First-principles data

Within CHGNet 0.3.0 (machine-learned potential), body-centered cubic Ru is found to have a volume of the conventional unit cell of 28.56 Å³ and a number of atoms in the cell of 2.
C8H12O4 [P-1] was studied in vdW-DF-cx, where its conventional cell volume equals 194.6 Å³ and its number of formula units Z equals 1.
In1 O1 Sc2 Ti1 [No. 123] was studied in HSE, where its volume of the unit cell equals 83.77 Å³ and its number of formula units Z equals 1.
Mg26 Se27 Sn1 [No. 225] was studied in r2SCANh, where its unit cell volume equals 4469 Å³, its number of atoms in the cell equals 216 and its volume per atom equals 20.69 Å³.
Ag1 Al5 Co2 Ni2 [No. 38] was studied in GGA-PBEsol, where its unit-cell volume (Z = 2) equals 247.2 Å³.
Within r2SCAN-L, As4 Ga3 In1 [No. 38] is found to have a conventional cell volume of 412.2 Å³, a number of formula units Z of 2 and a volume per atom of 25.77 Å³.
Cr1 Cu32 Hg15 O64 [No. 82] was studied in r2SCAN+U, where its unit cell volume equals 2453 Å³ and its number of atoms in the cell equals 224.
Within GGA-PBE, F10 Mn3 Ni2 [No. 12] is found to have a unit cell volume of 371.4 Å³ and a number of atoms in the cell of 30.
Within GGA-PBEsol, In2 Mg6 Ru1 [No. 189] is found to have a unit cell volume (9 atoms) of 185.7 Å³.
Within r²SCAN, rocksalt TiC [No. 225] is found to have a volume of the conventional unit cell of 81.04 Å³, a number of formula units Z of 4 and a volume per atom of 10.13 Å³.
Ba1 O6 Sr1 Ti2 [No. 6] was studied in GGA-PBE, where its unit cell volume equals 129.2 Å³, its number of atoms in the cell equals 10 and its volume per atom equals 12.92 Å³.
Within r²SCAN, Cu1 Gd1 Si2 [No. 63] is found to have a cell volume (16 atoms) of 273.1 Å³.